Calculated properties

PBE run on Mo₂Ru₂NiSi₄ (P3m1, trigonal) finished: volume of the unit cell (Z = 1) = 139.7 Å³
r2SCAN0 run on Ca₃BN₃ (P4/mmm, tetragonal) finished: cell volume = 102.3 Å³, number of atoms in the cell = 7
SevenNet-l3i5 (machine-learned potential) run on BaSr5O6 (C2/m) finished: volume of the unit cell = 441.6 Å³, number of formula units Z = 2, volume per atom = 18.40 Å³
r²SCAN run on BaGeN₂ (Cmce, orthorhombic) finished: unit-cell volume (Z = 8) = 530.6 Å³
PBEsol run on Nb₃WO₈ (Immm, orthorhombic) finished: unit-cell volume (24 atoms) = 275.6 Å³
r²SCAN run on TaPd₄Au₃ (C2/m, monoclinic) finished: volume of the conventional unit cell = 255.7 Å³, number of atoms in the cell = 16
r²SCAN run on Rb₃KSn₂I₁₂ (P1, triclinic) finished: unit-cell volume = 793.9 Å³, number of atoms in the cell = 18
HSE06 run on MgCd4Se3S2 (C2) finished: unit cell volume (20 atoms) = 538.8 Å³
SevenNet-0 (machine-learned potential) run on ZrCuGa (P-6m2, hexagonal) (remark: doubtful: it relaxed to a cell whose proportions differ from the given one's by over 8%) finished: unit cell volume = 100.1 Å³, number of atoms in the cell = 6
r²SCAN run on Si₂₈B₄C₃₁ (P-43m, cubic) finished: unit cell volume = 641.3 Å³, number of atoms in the cell = 63, volume per atom = 10.18 Å³
r2SCAN+rVV10 run on Sillén-type BaBiO₂Br finished: cell volume V (20 atoms) = 453.6 Å³
LDA run on WZrS₃Se (P3m1, trigonal) finished: conventional cell volume = 117.2 Å³, number of atoms in the cell = 6
r²SCAN run on CaIrSb (Pnma, orthorhombic) finished: cell volume V = 259.2 Å³, number of atoms in the cell = 12
r²SCAN run on Ba₂AlF₇ (P4₂/m, tetragonal) finished: volume of the unit cell = 338.0 Å³, number of formula units Z = 2
rVV10 run on Pb₄Sb₆S₁₃ (P1, triclinic) finished: cell volume V = 1206 Å³, number of formula units Z = 2
PBEsol run on YNi2Ge (P63/mmc) finished: volume of the unit cell (8 atoms) = 126.4 Å³